Calculated properties

Ba6ZrO8 in Fm-3m by r²SCAN → unit cell volume 1251 Å³, number of formula units Z 4
MgPbP₂ in I4̄2d, no. 122 by GAM → unit cell volume 429.9 Å³, number of atoms in the cell 16
TaTiCo₆ in Cmmm, no. 65 by PBEsol → unit cell volume 184.8 Å³, number of formula units Z 2
CdO in F4̄3m, no. 216 by MACE-MPA-0 (machine-learned potential) → unit cell volume (8 atoms) 136.6 Å³
Cs₂PdH₂ in Pnnm, no. 58 by PET-OMat-S+D3(BJ) (machine-learned potential) → unit cell volume 318.1 Å³, number of atoms in the cell 10
CdHg3SSeTe2 in Cm by vdW-DF2 → unit cell volume 574.0 Å³, number of atoms in the cell 16, volume per atom 35.87 Å³
Ru3Al2Ge4 in Cmcm by r²SCAN → unit cell volume 543.6 Å³, number of atoms in the cell 36
Li₈As₂Te in Immm, no. 71 by r²SCAN → unit cell volume 363.7 Å³, number of formula units Z 2
KCdB₃O₆ in C2/c, no. 15 by r²SCAN → unit cell volume 1141 Å³, number of atoms in the cell 88, volume per atom 12.97 Å³
KLuO₂ in P6₃/mmc, no. 194 by r²SCAN → unit cell volume 121.6 Å³, number of atoms in the cell 8
PbTi₂SnO₆ in Fm3̄m, no. 225 by PBEsol → unit cell volume 478.8 Å³, number of formula units Z 4
MgZn6S7 in R3m by HSE06 → unit cell volume (hexagonal axes, Z = 3) 847.9 Å³
ZrZnSi in P6̄m2, no. 187 by HISS → unit cell volume 49.41 Å³, number of formula units Z 1, volume per atom 16.47 Å³
NbFeSb in F-43m by r2SCAN+rVV10 → unit cell volume 206.7 Å³, number of formula units Z 4
HfMnRhGe in F4̄3m, no. 216 by r²SCAN → unit cell volume 230.5 Å³, number of formula units Z 4
NaO₃Cl in P2₁/m, no. 11 by PBEsol → unit cell volume 139.2 Å³, number of atoms in the cell 10
CGeSi4 in P3m1 by GFN1-xTB (tight binding) → unit cell volume 112.2 Å³, number of formula units Z 1
MoGaB in P-6m2 by r²SCAN → unit cell volume (6 atoms) 76.80 Å³
cubic HfO₂ in Fm3̄m, no. 225 by MS2 → unit cell volume (Z = 4) 126.9 Å³
ThFe2B2 in I4/mmm by PBE → unit cell volume (Z = 2) 130.0 Å³
Ga₃P₂As in P3m1, no. 156 by vdW-DF2 → unit cell volume 142.8 Å³, number of formula units Z 1
Cu in Fm-3m by PBEsol → unit cell volume 44.92 Å³, number of atoms in the cell 4
Nb₆AlIr in Pm3̄, no. 200 by r²SCAN → unit cell volume (8 atoms) 137.5 Å³
MgZnO2 in Pmn21 by PET-OMat-S+D3(BJ) (machine-learned potential) → unit cell volume (8 atoms) 100.4 Å³, volume per atom 12.55 Å³
Sc₄RuZnGa₂ in R3̄m, no. 166 by PET-OMAD-S (machine-learned potential) → unit cell volume (hexagonal axes, Z = 3) 419.0 Å³
Sr3Cu2Al2 in Pbcm by r²SCAN → unit cell volume 736.1 Å³, number of formula units Z 4
chalcopyrite Ga₀.₅Al₀.₅As by r2SCAN+rVV10 → unit cell volume 361.9 Å³, number of atoms in the cell 16
Ag₃TlHfS₄ in P4̄3m, no. 215 by BEEF-vdW → unit cell volume 260.6 Å³, number of atoms in the cell 9
PH₄Br in P4/nmm, no. 129 by r2SCAN+rVV10 → unit cell volume 152.6 Å³, number of atoms in the cell 12
MgSc₂Pt₂ in P4/mbm, no. 127 by LDA → unit cell volume 180.8 Å³, number of formula units Z 2
RbAgMgCl₄ in I4mm, no. 107 by OFR2 → unit cell volume (14 atoms) 361.3 Å³
Mg2ZnO3 in P-3m1 by PET-OMAD-S (machine-learned potential) → unit cell volume (12 atoms) 134.0 Å³